Computed values

1. nickel aluminum chloride (NiAl$_2$Cl$_8$) (No. 15): r²SCAN+U+rVV10 rms displacement along one axis at 298 K (Ni) 0.139 Å, rms displacement along one axis at 298 K (Al) 0.142 Å, rms displacement along one axis at 298 K (Cl) 0.160 Å
2. gallium iridium sulfide (GaIrS$_3$) (No. 11): r²SCAN+rVV10 rms displacement along one axis at 298 K (Ga) 0.100 Å, rms displacement along one axis at 298 K (Ir) 0.068 Å, rms displacement along one axis at 298 K (S) 0.084 Å
3. stannite HgCu$_2$GeS$_4$ (No. 121): r2SCAN meta-GGA rms displacement along one axis at 298 K (Cu) 0.130 Å, rms displacement along one axis at 298 K (Hg) 0.141 Å, rms displacement along one axis at 298 K (Ge) 0.088 Å, rms displacement along one axis at 298 K (S) 0.099 Å
4. hexagonal K$_2$GeF$_6$ (No. 186): r2SCAN meta-GGA rms displacement along one axis at 298 K (K) 0.141 Å, rms displacement along one axis at 298 K (Ge) 0.109 Å, rms displacement along one axis at 298 K (F) 0.152 Å
5. bismuth rhodium oxide (BiRh$_3$O$_6$) (No. 65): r2SCAN meta-GGA rms displacement along one axis at 298 K (Bi) 0.078 Å, rms displacement along one axis at 298 K (Rh) 0.054 Å, rms displacement along one axis at 298 K (O) 0.068 Å
6. NASICON-type KHf$_2$P$_3$O$_{12}$: r2SCAN meta-GGA rms displacement along one axis at 298 K (K) 0.197 Å, rms displacement along one axis at 298 K (Hf) 0.064 Å, rms displacement along one axis at 298 K (P) 0.072 Å, rms displacement along one axis at 298 K (O) 0.117 Å
7. Rb$_2$UO$_2$Cl$_4$·2H$_2$O (No. 2): r2SCAN meta-GGA rms displacement along one axis at 298 K (Rb) 0.194 Å, rms displacement along one axis at 298 K (U) 0.161 Å, rms displacement along one axis at 298 K (O) 0.208 Å, rms displacement along one axis at 298 K (H) 0.293 Å, rms displacement along one axis at 298 K (Cl) 0.208 Å
8. barium nickel sulfide (BaNi$_2$S$_4$) (No. 11): r2SCAN meta-GGA rms displacement along one axis at 298 K (Ba) 0.105 Å, rms displacement along one axis at 298 K (Ni) 0.087 Å, rms displacement along one axis at 298 K (S) 0.093 Å
9. Ba$_2$HBr$_2$F (No. 115): r²SCAN+rVV10 rms displacement along one axis at 298 K (Ba) 0.101 Å, rms displacement along one axis at 298 K (H) 0.164 Å, rms displacement along one axis at 298 K (Br) 0.119 Å, rms displacement along one axis at 298 K (F) 0.116 Å
10. MgSeO$_4$ (No. 64): r2SCAN meta-GGA rms displacement along one axis at 298 K (Mg) 0.092 Å, rms displacement along one axis at 298 K (Se) 0.071 Å, rms displacement along one axis at 298 K (O) 0.106 Å
11. RhO$_2$H (No. 31): r2SCAN meta-GGA rms displacement along one axis at 298 K (Rh) 0.049 Å, rms displacement along one axis at 298 K (O) 0.063 Å, rms displacement along one axis at 298 K (H) 0.120 Å
12. LaCo2B2 (I4/mmm): r2SCAN meta-GGA rms displacement along one axis at 298 K (La) 0.077 Å, rms displacement along one axis at 298 K (Co) 0.059 Å, rms displacement along one axis at 298 K (B) 0.075 Å
13. TaV2O6 (Amm2): r²SCAN+U rms displacement along one axis at 298 K (Ta) 0.060 Å, rms displacement along one axis at 298 K (V) 0.060 Å, rms displacement along one axis at 298 K (O) 0.071 Å
14. Mn$_2$GeSe$_4$ (No. 62): r2SCAN meta-GGA rms displacement along one axis at 298 K (Mn) 0.124 Å, rms displacement along one axis at 298 K (Ge) 0.097 Å, rms displacement along one axis at 298 K (Se) 0.104 Å
15. Sn$_2$Mg$_2$AsP$_3$ (No. 5): r²SCAN+rVV10 rms displacement along one axis at 298 K (Mg) 0.115 Å, rms displacement along one axis at 298 K (Sn) 0.099 Å, rms displacement along one axis at 298 K (As) 0.103 Å, rms displacement along one axis at 298 K (P) 0.101 Å
16. magnesium tin silicide (Mg$_6$Sn$_2$Si) (No. 71): r2SCAN meta-GGA rms displacement along one axis at 298 K (Mg) 0.108 Å, rms displacement along one axis at 298 K (Sn) 0.090 Å, rms displacement along one axis at 298 K (Si) 0.090 Å
17. strontium yttrium iron oxide (Sr$_3$YFeO$_6$) (No. 167): r²SCAN+U rms displacement along one axis at 298 K (Sr) 0.076 Å, rms displacement along one axis at 298 K (Y) 0.066 Å, rms displacement along one axis at 298 K (Fe) 0.069 Å, rms displacement along one axis at 298 K (O) 0.084 Å
18. lanthanum silver silicide (LaAg$_2$Si$_2$) (No. 139): r2SCAN meta-GGA rms displacement along one axis at 298 K (La) 0.077 Å, rms displacement along one axis at 298 K (Ag) 0.093 Å, rms displacement along one axis at 298 K (Si) 0.082 Å
19. potassium vanadium bromide (K$_3$VBr$_6$) (No. 167): r²SCAN+U+rVV10 rms displacement along one axis at 298 K (K) 0.177 Å, rms displacement along one axis at 298 K (V) 0.126 Å, rms displacement along one axis at 298 K (Br) 0.158 Å
20. CaNi$_2$FeP$_3$O$_{12}$ (No. 74): r²SCAN+U rms displacement along one axis at 298 K (Ca) 0.110 Å, rms displacement along one axis at 298 K (Ni) 0.069 Å, rms displacement along one axis at 298 K (Fe) 0.065 Å, rms displacement along one axis at 298 K (P) 0.063 Å, rms displacement along one axis at 298 K (O) 0.082 Å
21. barium yttrium sulfide (BaY$_2$S$_4$) (No. 62): r²SCAN+rVV10 rms displacement along one axis at 298 K (Ba) 0.092 Å, rms displacement along one axis at 298 K (Y) 0.085 Å, rms displacement along one axis at 298 K (S) 0.091 Å
22. DyFeO3 (Pnma): r²SCAN+U rms displacement along one axis at 298 K (Dy) 0.067 Å, rms displacement along one axis at 298 K (Fe) 0.062 Å, rms displacement along one axis at 298 K (O) 0.075 Å
23. HoO$_2$H$_2$Cl (No. 11): r²SCAN+rVV10 rms displacement along one axis at 298 K (Ho) 0.079 Å, rms displacement along one axis at 298 K (O) 0.088 Å, rms displacement along one axis at 298 K (H) 0.161 Å, rms displacement along one axis at 298 K (Cl) 0.106 Å
24. MgZrN2 (I41/amd): r2SCAN meta-GGA rms displacement along one axis at 298 K (Mg) 0.075 Å, rms displacement along one axis at 298 K (Zr) 0.058 Å, rms displacement along one axis at 298 K (N) 0.063 Å